DFT results

formula & symmetry & system & functional & result \\
\hline
IrNiPd4 intermetallic & Amm2 & +1.5% isotropic strain within the (001) plane & TM & total magnetic moment per atom 0.37 Bohr magnetons per atom \\
zirconium disulfide & P63mc & chlorine at the sulfur position, at (0, 0, 0.12), Wyckoff 2a & r2SCAN+rVV10 with HSE06 band edges & number of unpaired electrons (q = +1) 0.00; number of unpaired electrons (q = 0) 1 \\